DFT results

At the HSE06 level, NaAsS2 (P21/c) shows a volume of the conventional unit cell (16 atoms) of 387.0 Å³. At the r2SCAN level, Hf$_{2}$Tl$_{3}$O$_{4}$F$_{3}$ (No. 139) shows a unit cell volume of 400.1 Å³ and a number of atoms in the cell of 24. At the r2SCAN level, AlSi (P2/m) shows a volume of the unit cell (32 atoms) of 586.9 Å³ and a volume per atom of 18.34 Å³. According to r2SCAN, TiGeO$_{4}$ (No. 65) has a cell volume (12 atoms) of 119.1 Å³. At the MACE-MPA-0 (machine-learned potential) level, SnMn (No. 191) shows a conventional cell volume of 114.5 Å³ and a number of formula units Z of 3. According to r²SCAN+rVV10, WMg$_{3}$O$_{6}$ (No. 146) has a unit cell volume (hexagonal axes) of 312.3 Å³ and a number of atoms in the cell of 30. According to PBEsol, pseudo-hollandite Cr$_{5}$TlSe$_{8}$ has a volume of the unit cell of 547.1 Å³ and a number of formula units Z of 2. At the r2SCAN level, cubic perovskite SnSrO$_{3}$ shows a volume of the conventional unit cell of 67.26 Å³ and a number of atoms in the cell of 5. At the PBE+U level, Mn$_{2}$ScO$_{5}$ (No. 63) shows a cell volume (32 atoms) of 385.0 Å³. At the r²SCAN+D3(BJ)-ATM+SOC level, GaAl$_{5}$Cu$_{2}$La$_{2}$ (No. 38) shows a unit cell volume of 384.0 Å³, a number of atoms in the cell of 20 and a volume per atom of 19.20 Å³. At the r2SCAN level, Al$_{2}$NiPtCu$_{2}$ (No. 99) shows a conventional cell volume of 76.49 Å³, a number of atoms in the cell of 6 and a volume per atom of 12.75 Å³. According to PET-OMAD-S (machine-learned potential), rock salt RbI (No. 225) has a cell volume of 388.1 Å³ and a number of formula units Z of 4.